Calculated properties

## C16H16N6 (No. 14)
HSE06 results
calculated least direct gap: 1.91 eV
calculated band gap with spin-orbit coupling: 1.43 eV

## CaNa4Si2Se6 (No. 5)
r2SCAN results
bulk modulus: 28 GPa

## BeHgMgS3 (No. 44)
HSEsol+SOC results
calculated smallest direct gap: 2.584 eV

## Cu2ZnSnS4 (Pmn21), holes
r2SCAN + spin-orbit coupling results
remark: The undoped crystal's own electrons and holes change the coefficient by 10 μV/K or more up to 10¹⁹ per cm³ at 600 K and up to 10²⁰ at 900 K, and the second set's often at heavier doping and lower temperature too. Those values, of which some even have their sign reversed, hang on the gap, and on giving electrons and holes the same relaxation time. r2SCAN usually makes a gap too narrow. HSE06 gives these bands a gap of 1.22 eV
Seebeck coefficient at 300 K (doping 1e+18 per cm³): 507 μV/K
Seebeck coefficient at 300 K (doping 1e+19 per cm³): 313 μV/K
Seebeck coefficient at 300 K (doping 1e+20 per cm³): 146 μV/K
Seebeck coefficient at 300 K (doping 1e+21 per cm³): 70 μV/K

## Mg0.75Cr0.25S (No. 225), statistically disordered mixed crystal
r2SCAN results
mixing energy: 37.9 meV/atom
interaction parameter: 0.404 eV per shared site
density: 3.02 g/cm³
volume above Vegard's law: 0.9 %

## Mg3AsN (No. 127), electron carriers
HSE06 + spin-orbit coupling results
Seebeck coefficient at 900 K (doping 1e+18 per cm³): -636 μV/K
Seebeck coefficient at 900 K (doping 1e+19 per cm³): -439 μV/K
Seebeck coefficient at 900 K (doping 1e+20 per cm³): -248 μV/K
Seebeck coefficient at 900 K (doping 1e+21 per cm³): -96 μV/K

## AuLa6N (No. 148)
r2SCAN results
net spin moment (with spin-orbit coupling): 1.89 μB per formula unit

## AlGaTeS (No. 156)
r2SCAN+rVV10 results
energy above hull: 107 meV/atom
cohesive energy: 3.73 eV/atom
density: 4.08 g/cm³
formation energy with spin-orbit coupling: -0.632 eV/atom

## Ga4V2Y (No. 139)
r2SCAN results
plasma frequency: 2.50 eV
rms Fermi velocity: 2.72 ×10⁵ m/s
resistivity times mean free path: 23.9 ×10⁻¹⁶ Ω m²
lowest plasma frequency: 2.01 eV
highest plasma frequency: 2.72 eV
resistivity times mean free path along best axis: 19.6 ×10⁻¹⁶ Ω m²

## HfNpBaO6 (No. 163)
r2SCAN+U results
energy above hull: 88 meV/atom
density: 7.02 g/cm³

## CrTiC2 (No. 194)
r2SCAN results
net magnetic moment: 0.00 μB/atom

## ScLiO2 (No. 141), keeping the LiAlO2 lattice
HSE06 results
calculated band gap: 5.04 eV

## Cs2Se5 (No. 12)
LMBJ results
remark: doubtful
hole mass (harmonic mean over directions): 0.932 m_e

## AlRbF4 (No. 123), electron carriers
r2SCAN + spin-orbit coupling results
highest power factor over relaxation time (300 K): 3.0 ×10¹⁰ W/(m K² s)
highest power factor over relaxation time (600 K): 8.3 ×10¹⁰ W/(m K² s)
highest power factor over relaxation time (900 K): 15 ×10¹⁰ W/(m K² s)

## non-crystalline B26Co24Fe50
r2SCAN results
remark: a learned potential made the glass
density: 7.54 g/cm³

## Ti5CaBa4O15 (No. 123)
DD-r2SCANH with spin-orbit coupling results
calculated band gap: 3.52 eV